- melt-quenched amorphous 63.3SiO2·13Al2O3·23.7MgO: r2SCAN+rVV10 (remark: a learned potential made the glass) density 2.59 g/cm3
- Ca3ZnAl4 (Pmmn, no. 59): r²SCAN unscreened Drude plasma energy 2.64 eV, smallest principal Drude plasma energy ħω_p 1.72 eV, lowest plasmon energy 12.04 eV, quasi-static Q_LSPR (−ε1/ε2) at 633 nm 0.07, solar absorptance αs (opaque) 44 %, visible light transmittance of a 10 nm film 22 %
- Tl3PaU2Te6 (C2/m, no. 12): r2SCAN+rVV10 n(U 6d) per atom summed over filled states 2.3, n(U 5f) per atom summed over filled states 3.1, centroid of the occupied U 5f PDOS (EF = 0) -0.96 eV, n(Te 5s) per atom summed over filled states 1.6, centroid of the occupied Te 5s PDOS (EF = 0) -11.73 eV, n(Te 5p) per atom summed over filled states 4.3
- SrLa2Fe2O7 (I4mm, no. 107): r2SCAN+U shifted to the HSE06 gap direct absorption edge (α = 1 μm⁻¹) 3.79 eV, calculated excess of the optical onset over the energy gap 0.14 eV, direct absorption edge (α = 10 μm⁻¹) 3.99 eV, direct absorption coefficient at 589 nm 0.00 per μm, maximum theoretical PV efficiency for a 0.5-micrometer-thick absorber (direct absorption only) 0.3 %
- a-Fe62Y25B13: r²SCAN (remark: a learned potential made the glass) density 6.069 g/cm3, ΔEf 0.075 eV atom⁻¹
- CuMgF6 (R-3, no. 148): HSE calculated band-gap energy 1.9 eV
- Zr2Si (I4/mmm, no. 139): r²SCAN interband part of Im ε(ω) at a photon energy of 3 eV 14, interband part of Im ε(ω) at a photon energy of 5 eV 8.9
- Na3RhO4 (P2/c, no. 13): r²SCAN highest spin moment in any atom-centred sphere 0.84 μB
- Rb2KScI6 (Fm-3m, no. 225): r2SCAN+rVV10 conduction-band density-of-states effective mass 8.1 m_e, Nc at 300 K 5.8e+20 cm^-3, energy of the next conduction band above the lowest one 0.00 eV, mh* 1.5 m_e, mh* (DOS) 5.9 m_e, Nv at 300 K 3.6e+20 cm^-3
- Na2WO4 (Fd-3m, no. 227): PBE0 calculated minimum vertical gap between the valence and conduction bands 7.45 eV
- Y3Ni2Si2 (Immm, no. 71): r²SCAN DOS at the Fermi level 0.59 per eV per atom
- Nb2VIn (P4/mmm, no. 123): r²SCAN n(In 5p) per atom summed over filled states 2.3, centroid of the occupied In 5p PDOS (EF = 0) -2.94 eV
- InGa3O6 (Cm), (10-1) surface: r²SCAN surface energy γ 0.8 J m-2
- Rb2SnW3O12 (C2, no. 5): r²SCAN average Bader volume of Rb 29.5 Å3, average Bader volume of Sn 9.6 Å3, average Bader volume of W 8.9 Å3, average Bader volume of O 15.2 Å3
- KLiInF5 (C2/c, no. 15): r²SCAN E_above_hull 13 meV per atom, energy of cohesion 4.14 eV atom⁻¹, density 3.43 g/cm3
- RbBi2 (Fd-3m): r2SCAN+rVV10 interband part of Im ε(ω) at a photon energy of 0.5 eV 142, interband part of Im ε(ω) at a photon energy of 0.75 eV 50, interband part of Im ε(ω) at a photon energy of 1 eV 20, interband part of Im ε(ω) at a photon energy of 1.25 eV 8.5, interband part of Im ε(ω) at a photon energy of 1.5 eV 4.4, interband part of Im ε(ω) at a photon energy of 2 eV 2.2
- LiMo2SbO8 (C2/c, no. 15): r2SCAN shifted to the HSE06 gap RI (long-wavelength limit) 2.33, clamped-ion dielectric permittivity ε(∞) 5.44, real refractive index (589 nm) 2.45, static electronic birefringence 0.212, birefringence Δn at 589 nm 0.246, Abbe number (νd) 14
- Bi2O2Te0.875Se0.125 (I4/mmm, no. 139), random-alloy phase: HSE calculated band-gap energy 0.5 eV
- ZnGa2O4 (Imma, no. 74), holes in the valence band: r2SCAN+SOC thermoelectric power (TEP) at 900 K with doping of 1e+18 per cubic centimetre 822 μV K⁻¹, thermoelectric power (TEP) at 900 K with doping of 1e+19 per cubic centimetre 624 μV K⁻¹, thermoelectric power (TEP) at 900 K with doping of 1e+20 per cubic centimetre 426 μV K⁻¹, thermoelectric power (TEP) at 900 K with doping of 1e+21 per cubic centimetre 228 μV K⁻¹
- LaMoO4 (C2/c, no. 15): r2SCAN+U rate of change of the band gap with pressure -8.5 meV/GPa, calculated change in band gap per unit volumetric strain 1.10 eV, calculated slope of the minimum direct gap vs. ln(V/V0) 1.21 eV, d(log moment)/d(log volume) 0.21, bulk modulus under hydrostatic loading 129 GPa
- Ga5P3Se3 (Pmm2, no. 25), self-trapped hole (STH): r²SCAN trapping energy E_trap 0.03 eV, energy level above the valence band maximum 0.32 eV, distortion energy E_dist 0.29 eV
- CaSc2Pd4Zn (R-3m, no. 166): r²SCAN spectral width of the hyperbolic regime 0.00 eV, mean imaginary part of the interband dielectric function from 800 to 2500 nm 33
- Ti2Rh3Cu (P-3m1): r²SCAN density 9.31 g/cm3, energy above the convex hull of competing phases -18 meV per atom, energy of cohesion 5.66 eV atom⁻¹, total density of states (TDOS) at EF 0.23 per eV per atom
- Ba2MgO3 (Immm, no. 71): SevenNet-0 (machine-learned potential) (remark: without LO-TO splitting) highest phonon wavenumber at q = 0 (without LO–TO splitting) 409 cm⁻¹